DFT results

Crystal & Space group & Method & Mean distance from Br to its nearest neighbour [Å] \\
\hline
AgAuBr4 & C2/c & r2SCAN+D3(BJ) & 2.461 \\